Simulation summary

With the study of adsorption in BEEF-vdW (on RPBE's structures), we obtain for the (110) surface plane of Mg₄Hg₃Ga (space group P4/mmm) a spread of the adsorption energy of Cl over BEEF-vdW's ensemble of 0.24 eV.